Calculated properties

Crystal & Space group & Method & Remark & Result \\
\hline
KCsH2 & P4/mmm, No. 123 & PET-OMAD-S (machine-learned potential) & doubtful: the cell and its end members may not have kept one structure & excess enthalpy over a mechanical mixture of Fm-3m KH and Fm-3m CsH 32.18 meV per atom \\
CuNaTe2 & I-4m2, No. 119 & hybrid DFT (HSE06) & - & calculated bandgap energy 0.00 eV \\
InHf2N & P6_3/mmc, No. 194 & DFT (r2SCAN) & - & net magnetization 0.00 μ_B/atom \\
filled skutterudite Ru4ThP12 & - & DFT (r2SCAN) & - & mean atomic volume 15.5 Å³ per atom \\